Simulation summary

* Ca3Mg (P-6m2): DFT-PBEsol out-of-plane (c-axis) ρλ product 13.63 10⁻¹⁶ Ω m²
* AlB2-type tantalum diboride (P6/mmm): GAM out-of-plane (c-axis) ρλ product 5.170 10⁻¹⁶ Ω m²